- Pt$_{3}$Sn(111)/MgO(110) (rock salt type): r²SCAN+rVV10 with HSE06 band edges electron barrier 3.42 eV